First-principles data

Formula & Symmetry & System & Theory & Remark & Result \\
\hline
Ga2Al2As2O9 & #55 & As-on-Ga antisite defect, in the growth that favours it most & r2SCAN with HSE06 band edges & further charges may be stable & formation energy with Fermi level at valence band top (charge +2) -2.73 eV; formation energy with Fermi level at valence band top (charge +1) -0.52 eV; formation energy with Fermi level at valence band top (charge 0) 1.16 eV; formation energy with Fermi level at valence band top (charge -1) 5.25 eV; formation energy with Fermi level at valence band top (charge -2) 9.58 eV; formation energy with Fermi level at valence band top (charge -3) 13.94 eV \\
Cu2MnInSe4 & #121 & - & r2SCAN & - & site moments (Cu) -0.16 μB; site moments (Mn) 4.11 μB; site moments (Se) -0.05 μB \\
YScO3 & #185 & O vacancy defect, site 6c at 0.36 0 0.44 & r2SCAN with HSE06 band edges & further charges may be stable & zero phonon line (hole capture at charge +1) 3.33 eV; relaxation energy (hole capture at charge +1) 1.06 eV; mean phonon energy (hole capture at charge +1) 52 meV; lower bound on the Huang Rhys factor (hole capture at charge +1) 20.2; classical barrier to nonradiative capture (hole capture at charge +1) 1.22 eV; emission peak if radiative (hole capture at charge +1) 2.27 eV \\
orthorhombic Bi2SiO5 & #36 & Sn substitutional on Bi & r2SCAN with HSE06 band edges & further charges may be stable & transition level above valence band (+1/-1) 2.24 eV; transition level below conduction band (+1/-1) 1.79 eV \\